Simulation summary

Task: estimate the r2SCAN result for Nb₁₄WAl (P4/mmm).
Answer: formation energy per atom 0.0 eV/atom

Task: estimate the r2SCAN result for InGa₅PBi₅ (P3m1).
Answer: formation energy per atom 0.0 eV/atom

Q: What does PBEsol give for CdPbAsP (I2₁2₁2₁) (1/1 SL)?
A: The formation energy per atom is 0.1 eV/atom.

Q: What does r2SCAN+U give for Fe₉Ti₃O₁₆ (Pnnm)?
A: The formation energy per atom is -2.1 eV/atom.